full-Heusler Co$_2$MnGa (110), top layer Co$_2$MnGa, then Co$_2$MnGa | r²SCAN | outer atoms move out from slab middle (Co) 0.06 Å | outer atoms move out from slab middle (Mn) -0.04 Å | outer atoms move out from slab middle (Ga) -0.03 Å
monoclinic LiEuBO$_3$ (space group C2/m, #12) | r²SCAN | field gradient Vzz (Eu) 17.4 ×10²¹ V/m² | field gradient's asymmetry (Eu) 0.39 | quadrupole coupling size (Eu) 381 MHz | highest NQR line (Eu) 111 MHz | field gradient Vzz (B) 2.52 ×10²¹ V/m² | field gradient's asymmetry (B) 0.01
rhombohedral Pu$_7$SeBr$_{12}$ (space group R$\bar{3}$, #148) | r2SCAN+U | volume 35.3 Å³/atom
rhombohedral WSb$_3$(PO$_4$)$_6$ (space group R3, #146), 121Sb Mössbauer spectroscopy | r²SCAN | mean isomer shift against InSb -1.80 mm/s
MoSeTe/GaS vdW heterojunction | r2SCAN+rVV10 | binding energy 14.5 meV/Å² | spacing 3.76 Å | interface dipole 0.00467 eV
half-Heusler zirconium nickel tin (space group F$\bar{4}$3m, #216) | r2SCAN0 | calculated band gap 1.28 eV; vs experiment: band gap 0.66 eV (half-Heusler, single crystal, ARPES)
tetragonal LiZnSbO$_4$ (space group I$\bar{4}$, #82) | SevenNet-l3i5+D3(BJ) (machine-learned potential) | bulk modulus 45 GPa
crystalline Ir3Hf on amorphous HfO2 with 4.5 O/nm² between them | r²SCAN (remark: a learned potential made the glass; this method failed its lab check) | effective work function 4.824 eV